DFT results

Within DFT (r2SCAN), Ti₂NbPt (Ama2) is found to have a formation energy per atom of -0.65 eV per atom.
CoPtS4 (P2/m) was studied in r2SCAN+rVV10, where its formation energy per atom equals -0.40 eV per atom.
Zr₇SiAs₆ (R3̄) was studied in DFT (r2SCAN), where its formation energy per atom equals -1.22 eV per atom.
Within DFT (r2SCAN), Ca₂Pd₃Zn (R3̄m) is found to have a formation energy per atom of -0.74 eV per atom.
Ba₃CeZrS₆ (R3̄c) was studied in r2SCAN+rVV10, where its formation energy per atom equals -2.37 eV per atom.
Within rVV10, ordered Mg₀.₂₅Zn₀.₇₅Se (P4̄3m) (remark: doubtful: it includes the strain energy of another functional's geometry) is found to have a formation energy per atom of -0.81 eV per atom.
CrNi₁₄Si (P4/mmm) was studied in DFT (r2SCAN), where its formation energy per atom equals -0.08 eV per atom.
NaB₃O₅ (sodium triborate) (P2₁/c) was studied in PET-OMATPES (a learned potential that was trained on r2SCAN), at its own relaxed structure and not DFT's, where its formation energy per atom equals -2.54 eV per atom. Experimentally, it has a formation enthalpy of -2299.1 kJ/mol (monoclinic, 298 K).
Within DFT-PBEsol, Ni₃Te₂ (Cmcm) is found to have a formation energy per atom of -0.16 eV per atom.
Within r2SCAN+rVV10, ZrTeSe (P3m1) is found to have a formation energy per atom of -1.31 eV per atom.
Within hybrid DFT (HSE06), KBi₂NbO₆ (C2/m) is found to have a formation energy per atom of -1.81 eV per atom.
Within r2SCAN+D3(BJ), Sr₂N (strontium subnitride) (R3̄m) is found to have a formation energy per atom of -0.73 eV per atom.
Within DFT (r2SCAN), La8CoAg2 (C2/m) is found to have a formation energy per atom of -0.07 eV per atom.
TiMnCo₂Ir₂In₂ (P4̄m2) was studied in DFT (r2SCAN), where its formation energy per atom equals -0.35 eV per atom.
Within DFT (r2SCAN), TiSiSb (P4/nmm) is found to have a formation energy per atom of -0.48 eV per atom.
Within r2SCAN+U, Ra₂SrNpO₆ (P2₁/c) is found to have a formation energy per atom of -3.19 eV per atom.